Computed values

Formula, Functional, Result
P63/mmc AuSn(10-11) on I4/mmm Ca4Bi2O(001), r²SCAN+rVV10, shortest film–substrate distance 2.80 Å
Fm-3m TaC (100)/Imm2 SrSi6N8 (100) stack, r²SCAN+rVV10, shortest film–substrate distance 1.85 Å; potential step due to the interface dipole -1.27 eV
Pnnm PtGe2 (010)/I4mm Pb2ZrTiO6 (110) [perovskite (100)] stack, r²SCAN+rVV10, shortest film–substrate distance 1.89 Å; potential step due to the interface dipole 1.82 eV
I4_1md NbAs (101)/R-3m YOF (0001) stack, r²SCAN+rVV10, shortest film–substrate distance 2.11 Å; potential step due to the interface dipole 1.38 eV
Fm-3m Ag(111) on Cmce FeSi2(201), r²SCAN+rVV10, shortest film–substrate distance 2.41 Å; potential step due to the interface dipole -0.0597 eV
"Im-3m Nb (110)/C2/c Ta2O5 (110) stack, fit 3", r²SCAN+rVV10, shortest film–substrate distance 2.10 Å; potential step due to the interface dipole 1.39 eV
Cmcm ZrSi2 (010)/P-3c1 Mg4Nb2O9 (0001) stack, r²SCAN+rVV10, shortest film–substrate distance 2.40 Å; potential step due to the interface dipole 2.24 eV
I-43d Bi4Ge3O12 (110)/P-3m1 SrMg2N2 (10-11) stack, r²SCAN+rVV10, shortest film–substrate distance 1.84 Å
P-3m1 PtSe2 (0001)/Cmcm InVO4 (010) stack, r²SCAN+rVV10, shortest film–substrate distance 2.92 Å; potential step due to the interface dipole -1.62 eV
P-43m Cu3TaTe4(100) on Fm-3m SrS(100), r²SCAN+rVV10, shortest film–substrate distance 2.21 Å
Im-3m Na (110)/F-43m TiPtGe (110) stack, r²SCAN+rVV10, shortest film–substrate distance 2.94 Å; potential step due to the interface dipole -1.51 eV
Pnma Ni2Ge (001)/I4/mmm Ca4P2O (110) stack, r²SCAN+rVV10, shortest film–substrate distance 2.01 Å; potential step due to the interface dipole 3.02 eV
Fd-3m ZnGa2O4 (100)/Fd-3m CoCr2O4 (100) stack, r²SCAN+rVV10, shortest film–substrate distance 1.96 Å; potential step due to the interface dipole 0.353 eV
Cmcm CaAg (010)/R-3 CaMgC2O6 (10-14) stack, r²SCAN+rVV10, shortest film–substrate distance 2.34 Å; potential step due to the interface dipole 0.472 eV
"I41/amd Sn(110) on Fm-3m SrS(100), fit 2", r²SCAN+rVV10, shortest film–substrate distance 2.89 Å; potential step due to the interface dipole 1.25 eV
Fm-3m Al (100)/P2_1/c BaO2H2 (001) stack, r²SCAN+rVV10, shortest film–substrate distance 1.78 Å; potential step due to the interface dipole 1.95 eV